Simulation summary

At the the Wannier-Mott model (on r²SCAN's masses and permittivity) level, aluminium selenide (space group Cc, #9) shows an exciton radius in the hydrogenic Wannier-Mott model of 16.9 Å and an exciton binding energy in the hydrogenic Wannier model of 0.076 eV.